DFT results

| Compound | Space group | Case | Method | Remark | a-axis κ_ph within one 100 nm crystallite [W/m-K] | Lattice contribution to the thermal conductivity along b within one grain of size 100 nm [W/m-K] | Single-grain lattice thermal conductivity κ_l (c axis, 100 nm grain) [W/m-K] |
|---|---|---|---|---|---|---|---|
| Sc₂S₃ | C2/m | at T = 600 K | r²SCAN | - | 2.3 | 2.2 | 1.9 |
| MnThTe₃ | Cmcm | at T = 300 K | r²SCAN+rVV10 | - | 1.0 | 0.57 | 1.2 |
| ordered Rb₀.₅Li₀.₅CeS₂ | Cmcm | at T = 600 K | r²SCAN+rVV10 | - | 1.4 | 0.77 | 0.84 |
| RbSmO₂ | R3̄m | at T = 300 K | r²SCAN | - | 6.1 | 6.1 | 2.5 |
| BaAl2SiS6 | P1 | at 600 K | r²SCAN | - | 0.67 | 0.72 | 0.65 |
| La₃TaO₇ | P1̄ | at T = 300 K | r²SCAN | - | 2.5 | 2.2 | 3.5 |
| LBO (LiB₃O₅) | - | at T = 600 K | r²SCAN | - | 2.5 | 2.6 | 3.7 |
| CaBe2P2 | P-3m1 | at 300 K | r²SCAN | - | 18 | 18 | 11 |
| HoVO₄ | I4₁/amd | at T = 300 K | r²SCAN | - | 5.0 | 5.0 | 6.6 |
| CaAlSiO4(OH) | P212121 | at 300 K | r²SCAN | - | 5.6 | 4.6 | 6.3 |
| ordered Cd₀.₅Zn₀.₅S | Pna2₁ | at T = 300 K | r²SCAN | - | 3.5 | 3.9 | 3.8 |
| MnTa2O6 | P42/mnm | at 600 K | r²SCAN+U | - | 3.0 | 3.0 | 2.7 |
| YbBO3 | R-3c | at 600 K | r²SCAN | - | 2.3 | 2.3 | 2.4 |
| PtSiSb | Pbca | at 300 K | r²SCAN | - | 9.4 | 6.6 | 5.3 |
| orthoferrite SmFeO₃ | Pnma | at T = 600 K | r²SCAN+U | - | 2.4 | 2.7 | 2.5 |
| Ga2CrVO6 | R3 | at 600 K | r²SCAN+U | - | 3.6 | 3.6 | 3.9 |
| Ti₃O₃N₂ | Cm | at T = 300 K | r²SCAN | - | 4.7 | 6.4 | 6.1 |
| GeRuTe | P2₁/c | at T = 600 K | r²SCAN | - | 4.0 | 5.6 | 4.6 |
| SnGeTe3 | P-31m | at 600 K | r²SCAN+rVV10 | metallic, and in good metals electrons carry most of the heat; the lattice part leaves out scattering by electrons, so may be too high | 0.98 | 0.98 | 0.40 |
| Li₃AlSiO₅ | Pna2₁ | at T = 300 K | r²SCAN | - | 8.1 | 5.9 | 11 |
| Ba2Sc2O5 | P4/mmm | at 300 K | r²SCAN | - | 2.8 | 2.8 | 2.0 |
| MgAsS3 | C2/m | at 300 K | r²SCAN+rVV10 | - | 5.8 | 5.5 | 1.5 |
| SmCrTeO6 | P-31c | at 300 K | r²SCAN+U | - | 6.7 | 6.7 | 5.3 |
| RbLiS | P4/nmm | at 300 K | r²SCAN | - | 2.0 | 2.0 | 1.1 |